Simulation summary

In2Al2SbAs3 (Cmmm); r²SCAN+rVV10; reflectance at 589 nm 51.63 %; real refractive index (589 nm) 4.928; real refractive index (193 nm) 1.083; optical constant k at λ = 193 nm 2.280
L10 MnRh, constrained to the VRh lattice; BEEF-vdW; magnetic moment 1.70 μB per atom
MnPt6Zn (P4/mmm); DFT (r2SCAN) (remark: metallic, and in good metals electrons carry most of the heat); K/μ 2.75; longitudinal sound velocity 4.36 km/s; vt 2.16 km/s; mean sound velocity vm 2.42 km/s; θ_Debye 294 K; minimum phonon thermal conductivity 0.80 W/mK
Ti3Pt (Pm-3n), pressure: 4.5 GPa; hybrid DFT (HSE06); theoretical band gap Eg 0.00 eV; vs measured: Ti3Pt (A15, Pm-3n) at ambient pressure: band gap 0 eV (a metal, no gap)
BaCu2TiS4 (P2221); r²SCAN+rVV10; formation energy per atom -1.35 eV atom⁻¹
6H-Ba3Fe2TeO9, temperature: 300; r²SCAN+U (remark: without scattering by spins); largest principal value of the r2SCAN+U BTE lattice thermal conductivity tensor at 300 K 3.52 W/mK; average lattice thermal conductivity of the isotopically pure crystal at 300 K (BTE, r2SCAN+U) 3.54 W/mK; κph,a (300 K, r2SCAN+U BTE) 3.52 W/mK; lattice thermal conductivity along the b axis at 300 K (BTE, r2SCAN+U) 3.52 W/mK; phonon thermal conductivity in the c direction at 300 K from the BTE with r2SCAN+U force constants 3.46 W/mK
germanium monoxide (Cmce); DFT-LDA; conduction-band effective mass 0.31 mₑ
CaZnInBr5 (C2/c); r²SCAN+rVV10; formation energy per atom -1.39 eV atom⁻¹